compound & space group & case & functional & remark & result & experiment \\
\hline
Sr2ZnO2I2 & - & S substituting for O in a sheet, 1 in 8 & HSE06 & - & IP 6.02 eV & - \\
MnPtS$_{4}$(100) surface & C2/m, monoclinic & top layer 2 S, then MnPt, from the bulk band edges & r²SCAN+rVV10 & - & surface IP 5.96 eV & - \\
PdRb$_{2}$Se$_{2}$(001) surface & Immm, orthorhombic & top layer Rb, then PdSe$_{2}$, from the bulk band edges & r²SCAN+rVV10 & - & surface IP 2.33 eV & - \\
MgO$_{4}$Zn$_{3}$(010) surface & Pmn2$_{1}$, orthorhombic & - & r²SCAN & - & surface IP 6.16 eV & - \\
SnS & Ama2 & (010) surface & r²SCAN+rVV10 & - & surface IP 4.43 eV & SnS (Pnma): surface ionisation energy = 4.71 eV (single crystal, 300 K, XPS) \\
CdSe$_{3}$Th(130) surface & Cmcm, orthorhombic & - & r²SCAN+rVV10 & - & surface IP 4.89 eV & - \\
Hf$_{4}$SSe$_{9}$Ti & - & sheet & HSE06 & - & IP 6.14 eV & - \\
KNaNbO$_{5}$Sm(100) surface & P4/nmm, tetragonal & 5.6 Å thick film & r²SCAN & - & surface IP 4.16 eV & - \\
Ca2Rh3O8 & C2/m & (100) surface, ending in Ca over 4 O, from the bulk band edges & r²SCAN & - & surface IP 4.26 eV & - \\
Sr4Nb2O9 & P63/m & (0001) surface, ending in half a plane of Sr over 3 O, from the bulk band edges & r²SCAN & - & surface IP 3.89 eV & - \\
AlNb4Te4Se4 & F-43m & (311) surface, ending in Nb over Se, Se (out of TeSe2) and Nb, from the bulk band edges & HSE06 & - & surface IP 4.60 eV & - \\
DyNaSe$_{2}$(0001) surface & R-3m, rhombohedral & top layer half a layer of Na, then Se, from the bulk band edges & r²SCAN+rVV10 & 4f levels left out & surface IP 3.32 eV & - \\